TiSi2 (Pnma) by r2SCAN → ε2^inter(3 eV) 19, ε2^inter(5 eV) 17
Cm2O2Se (P-3m1) by r2SCAN → Cm spin moment magnitude (with SOC) 6.19 μ_B
Sr2RhO4 (I4/mmm) by HSE06 → computed bandgap Eg for a single spin orientation 0.96 eV
C4H3CuI2N2 (P21/c) by r²SCAN+rVV10 → 11 component of the elastic stiffness tensor in Voigt notation 20.3 GPa, 12 component of the elastic stiffness tensor in Voigt notation 11.1 GPa, 13 component of the elastic stiffness tensor in Voigt notation 9.5 GPa, 22 component of the elastic stiffness tensor in Voigt notation 25.5 GPa, 23 component of the elastic stiffness tensor in Voigt notation 18.5 GPa, 33 component of the elastic stiffness tensor in Voigt notation 109 GPa
Lu2Cu(SO4)2(TeO3)2 (P-1) by r2SCAN → K0 50 GPa
Cs2LiNiI6 (P-3m1) by r²SCAN+U+rVV10 → total DOS at the Fermi energy calculated with SOC 0.62 per eV per atom
MnCrGeO6 (P42nm) by r²SCAN+U → averaged Mn self-IFC 435 N/m, averaged Cr self-IFC 416 N/m, averaged Ge self-IFC 362 N/m, averaged O self-IFC 263 N/m
NbAu2 (P6/mmm), -4.5% biaxial strain in the (11-20) plane, other dimensions held by HSE06 → DOS within ~0.2 eV of EF 0.185 states/eV per atom
CaBi2O4 (C2/m) by r2SCAN → formation energy relative to the convex hull 27 meV atom⁻¹, cohesive energy 4.42 eV atom⁻¹, ρ 7.15 g cm⁻³, formation energy with SOC -1.729 eV atom⁻¹
Sr8Cu8O17 (C2/m) by r2SCAN → volume 13.0 Å^3/atom
Ta3Re3Co2B(10-10) surface (P-62m) by r2SCAN → work function 4.41 eV
TaPt2 (Cmcm) by r²SCAN+SOC → DOS within ~0.2 eV of EF 0.357 states/eV per atom